1. Ti6TaCo5 [Immm, no. 71]: DFT-r2SCAN magnitude of the spin contribution to the titanium magnetic moment in the presence of SOC 0.34 Bohr magnetons, net μ_spin (SOC) 2.79 μB per formula unit
2. CsCuIBr6 [P1, no. 1]: r2SCAN+rVV10 magnitude of the spin contribution to the copper magnetic moment in the presence of SOC 0.49 Bohr magnetons
3. CoIrGaAl [P4mm]: DFT-r2SCAN magnitude of the spin contribution to the cobalt magnetic moment in the presence of SOC 0.71 Bohr magnetons, net μ_spin (SOC) 0.46 μB per formula unit
4. VCuSb [P4/nmm]: DFT-r2SCAN magnitude of the spin contribution to the vanadium magnetic moment in the presence of SOC 1.36 Bohr magnetons
5. Tl2CeNpO6 [Fm-3m, no. 225]: r2SCAN+U magnitude of the spin contribution to the neptunium magnetic moment in the presence of SOC 0.99 Bohr magnetons
6. Cr5MnIr6 [Immm]: DFT-r2SCAN magnitude of the spin contribution to the chromium magnetic moment in the presence of SOC 2.62 Bohr magnetons, magnitude of the spin contribution to the manganese magnetic moment in the presence of SOC 3.43 Bohr magnetons
7. Na3AgU2S6 [C2/m, no. 12]: DFT-r2SCAN magnitude of the spin contribution to the uranium magnetic moment in the presence of SOC 1.79 Bohr magnetons, net μ_spin (SOC) 3.77 μB per formula unit
8. Au2RuF8 [P-1, no. 2]: r2SCAN+rVV10 magnitude of the spin contribution to the gold magnetic moment in the presence of SOC 0.17 Bohr magnetons, magnitude of the spin contribution to the ruthenium magnetic moment in the presence of SOC 1.41 Bohr magnetons
9. Ti6Pd5Sn [Cmmm, no. 65]: DFT-r2SCAN magnitude of the spin contribution to the titanium magnetic moment in the presence of SOC 0.71 Bohr magnetons
10. RaGd2Si3O10 [P21/m, no. 11]: DFT-r2SCAN magnitude of the spin contribution to the gadolinium magnetic moment in the presence of SOC 6.81 Bohr magnetons
11. Sr2NpO5 [C2/c, no. 15]: DFT-r2SCAN magnitude of the spin contribution to the neptunium magnetic moment in the presence of SOC 0.88 Bohr magnetons
12. Ag2SnF7 [C2/c]: DFT-r2SCAN magnitude of the spin contribution to the silver magnetic moment in the presence of SOC 0.33 Bohr magnetons, net μ_spin (SOC) 0.99 μB per formula unit
13. Hf3ZrCo8 [R3m]: DFT-r2SCAN magnitude of the spin contribution to the hafnium magnetic moment in the presence of SOC 0.28 Bohr magnetons, magnitude of the spin contribution to the zirconium magnetic moment in the presence of SOC 0.33 Bohr magnetons, magnitude of the spin contribution to the cobalt magnetic moment in the presence of SOC 1.34 Bohr magnetons, net μ_spin (SOC) 8.06 μB per formula unit
14. Na2Cu2NpSe4 [C2/m]: DFT-r2SCAN magnitude of the spin contribution to the neptunium magnetic moment in the presence of SOC 2.93 Bohr magnetons
15. FeRhSn4 [I422, no. 97]: DFT-r2SCAN magnitude of the spin contribution to the iron magnetic moment in the presence of SOC 2.69 Bohr magnetons
16. cubic perovskite BaNpO3: DFT-r2SCAN magnitude of the spin contribution to the neptunium magnetic moment in the presence of SOC 2.42 Bohr magnetons
17. TiMnPt6 [P63/mmc]: DFT-r2SCAN magnitude of the spin contribution to the manganese magnetic moment in the presence of SOC 4.15 Bohr magnetons
18. U2RuPt3Si4 [P-4m2, no. 115]: DFT-r2SCAN magnitude of the spin contribution to the uranium magnetic moment in the presence of SOC 2.17 Bohr magnetons
19. InNpBr4 [C2/c, no. 15]: r2SCAN+rVV10 magnitude of the spin contribution to the neptunium magnetic moment in the presence of SOC 3.60 Bohr magnetons, net μ_spin (SOC) 3.88 μB per formula unit
20. C2H12F6N2O6P2U2 [P-1, no. 2]: r2SCAN+rVV10 magnitude of the spin contribution to the uranium magnetic moment in the presence of SOC 1.57 Bohr magnetons, net μ_spin (SOC) 1.91 μB per formula unit
21. Ta4MnSi [P4/mcc, no. 124]: DFT-r2SCAN magnitude of the spin contribution to the manganese magnetic moment in the presence of SOC 2.01 Bohr magnetons
22. LaMgOsO6 [P312, no. 149]: DFT-r2SCAN magnitude of the spin contribution to the osmium magnetic moment in the presence of SOC 0.43 Bohr magnetons, net μ_spin (SOC) 0.92 μB per formula unit
23. BaCaGdSbO6 [C2/c, no. 15]: DFT-r2SCAN magnitude of the spin contribution to the gadolinium magnetic moment in the presence of SOC 6.80 Bohr magnetons
24. CdPuF6 [R-3m]: r2SCAN+U magnitude of the spin contribution to the plutonium magnetic moment in the presence of SOC 3.34 Bohr magnetons, net μ_spin (SOC) 3.84 μB per formula unit